Computed values

With HSE06, we obtain for Ca2IrZn6 (P-3m1) a formation energy of -0.30 eV per atom.
With WC, we obtain for LiSr2AsO (P4/mmm) (remark: doubtful: it includes the strain energy of another functional's geometry) a formation energy of -1.70 eV per atom.
Calculations on Al3Ga3N5As (P3m1) with PBEsol yield a formation energy of -0.86 eV per atom.
With r2SCAN, we obtain for CsRb2Ag2GaSeS3 (P21/c) a formation energy of -0.97 eV per atom.
Calculations on Lu2Sc4WN8 (P-4m2) with r2SCAN yield a formation energy of -1.69 eV per atom.
With r2SCAN, we obtain for Y4CuSe3 (I4/mmm) a formation energy of -1.56 eV per atom.
Calculations on La7PN5 (Cmcm) with r2SCAN yield a formation energy of -1.47 eV per atom.
With PBEsol, we obtain for LiIrS2 (P3m1) a formation energy of -0.73 eV per atom.
Experiment gives RuO2 (P42/mnm) a formation enthalpy of -72.8 kcal/mol (298 K). With PBE0, we obtain for ruthenium(IV) oxide (P42/mnm) a formation energy of -1.11 eV per atom.
Calculations on Co7Ni2 (P-31m) with r2SCAN yield a formation energy of 0.01 eV per atom.
Calculations on Sr2CaMgCl8 (Cmmm) with PBEsol yield a formation energy of -2.33 eV per atom.
Calculations on ordered CdS0.4Se0.4Te0.2 (Cm) with PBEsol yield a formation energy of -0.55 eV per atom.
With r2SCAN, we obtain for Am4O4S3 (Amm2) a formation energy of -2.64 eV per atom.
Calculations on Y2Ni4ZnSi3 (P-4m2) with r2SCAN yield a formation energy of -0.76 eV per atom.
With r2SCAN, we obtain for BaScZn2 (P4/mmm) a formation energy of -0.22 eV per atom.
With r2SCAN+rVV10, we obtain for DyZrSb (I4/mmm) a formation energy of -0.96 eV per atom.
With r2SCAN+U, we obtain for CuFeO2F (P4/nmm) a formation energy of -1.47 eV per atom.
Calculations on K2Mg3Cl8 (C2/m) with r2SCAN+rVV10 yield a formation energy of -2.25 eV per atom.
Calculations on FrTaN2 (I-42d) with r2SCAN yield a formation energy of -1.08 eV per atom.
With SevenNet-l3i5 (machine-learned potential), we obtain for CrRh4CuAl2 (P4/mmm) a formation energy of -0.60 eV per atom.
With r2SCAN, we obtain for Y8PtSe4S3 (R-3m) a formation energy of -2.05 eV per atom.
With r2SCAN+rVV10, we obtain for AgIn3As2Te2 (P-4m2) a formation energy of -0.33 eV per atom.
With SCAN+rVV10, we obtain for TaMoAs2 (Imm2) a formation energy of -0.40 eV per atom.
Calculations on MnPtRhO6 (P-31c) with r2SCAN yield a formation energy of -1.03 eV per atom.